crystal & symmetry & method & result \\
\hline
monoclinic MnFe & Cm & r²SCAN & maximum spin moment within an atomic sphere 3.37 μ_B \\
Sr3La3Ge4 & Amm2 & r²SCAN & maximum spin moment within an atomic sphere 0.14 μ_B \\
orthorhombic SnIrO4 & Cmmm & r²SCAN & maximum spin moment within an atomic sphere 0.42 μ_B \\
tetragonal Y2MnPt4Al3 & P-4m2 & r²SCAN & maximum spin moment within an atomic sphere 3.82 μ_B \\
LaY3Co8P8 & P4/mmm & r²SCAN & maximum spin moment within an atomic sphere 0.86 μ_B; relative energy of the lowest-lying non-altermagnetic spin structure (lowest altermagnet taken as zero) -163 meV per magnetic atom \\
PdSeF6 & R-3 & r²SCAN & maximum spin moment within an atomic sphere 1.39 μ_B \\
orthorhombic KCuCdF6 & Imma & r²SCAN & maximum spin moment within an atomic sphere 1.17 μ_B; mean spin splitting ⟨ΔE_s⟩ of the filled bands (topmost 1 eV) 0.017 eV; average spin splitting within 1 eV above the conduction band minimum 0.011 eV; relative energy of the lowest-lying non-altermagnetic spin structure (lowest altermagnet taken as zero) 4.6 meV per magnetic atom \\